Computed values

We ran SCAN on LaCuGe (space group #187) and found that its unit cell volume (3 atoms) is 64.83 Å³ and its volume per atom is 21.61 Å³. We ran r2SCAN meta-GGA on Hf₃Ni₄Ge₂Si₂ (space group #71) and found that its unit cell volume is 312.8 Å³ and its number of formula units Z is 2. When Hg4Se3Te (space group Pmm2) is calculated with Stillinger-Weber (force field), the unit cell volume is 235.6 Å³ and the number of atoms in the cell is 8. We ran BEEF-vdW on tetragonal FeSe and found that its unit cell volume (4 atoms) is 90.44 Å³ and its volume per atom is 22.61 Å³. When LuTaN₂O (space group #14) is calculated with GGA-PBEsol, the unit cell volume is 243.0 Å³ and the number of formula units Z is 4. When Zn₄Se₃S (space group #215) is calculated with r2SCAN meta-GGA, the unit cell volume is 175.4 Å³ and the number of formula units Z is 1. We ran r2SCAN meta-GGA on NbCoRhZn (space group #216) and found that its unit cell volume (Z = 4) is 223.2 Å³ and its volume per atom is 13.95 Å³. We ran DFT-LDA on FePd₆Sb (space group #123) and found that its unit cell volume is 116.7 Å³ and its number of formula units Z is 1. We ran GGA-PBEsol on C14 TaCo₂ (space group #194) and found that its unit cell volume is 146.1 Å³ and its number of atoms in the cell is 12. We ran r2SCAN meta-GGA on Mg₂TiO₃ (space group #166) and found that its unit cell volume (hexagonal axes, 36 atoms) is 335.9 Å³. We ran SCAN on ScTa (space group #123) and found that its unit cell volume (Z = 1) is 39.31 Å³. We ran r2SCAN meta-GGA on LuGa(BO₃)₂ (space group #148) and found that its unit cell volume (hexagonal axes, 30 atoms) is 295.5 Å³. When AuHgIn (space group R-3m) is calculated with r2SCAN meta-GGA, the unit cell volume (hexagonal axes) is 426.8 Å³ and the number of formula units Z is 6. When KLaHf₂O₆ (space group #38) is calculated with MACE-MPA-0 (machine-learned potential), the unit cell volume is 282.2 Å³ and the number of formula units Z is 2. When CsSrCO₃F (space group #187) is calculated with GGA-PBEsol, the unit cell volume (Z = 1) is 120.4 Å³. We ran GGA-PBEsol on Cu₄CdSn (space group #12) and found that its unit cell volume is 174.3 Å³ and its number of atoms in the cell is 12. When HfGeSi (space group F222) is calculated with r2SCAN meta-GGA, the unit cell volume is 402.6 Å³ and the number of atoms in the cell is 24. We ran HSE03 on Ti₄CoAl₃ (space group #8) and found that its unit cell volume is 245.3 Å³ and its number of formula units Z is 2. We ran GGA-PBEsol on MgPd₂Sn₂ (space group #115) and found that its unit cell volume is 115.9 Å³, its number of atoms in the cell is 5 and its volume per atom is 23.17 Å³. When CaF2-type CoSi₂ is calculated with GFN1-xTB (tight binding), the unit cell volume is 164.1 Å³ and the number of formula units Z is 4. We ran r2SCAN meta-GGA on Na2ZnSn5 (space group I-42d) and found that its unit cell volume (32 atoms) is 917.4 Å³. We ran GGA-PBEsol on Be₂SSe (space group #122) and found that its unit cell volume is 247.9 Å³ and its number of formula units Z is 4. When La₂Pt₆Al (space group #166) is calculated with r2SCAN meta-GGA, the unit cell volume (hexagonal axes) is 1030 Å³ and the number of atoms in the cell is 54. When tetragonal scheelite BiVO₄ is calculated with r²SCAN+U, the unit cell volume is 305.0 Å³, the number of atoms in the cell is 24 and the volume per atom is 12.71 Å³.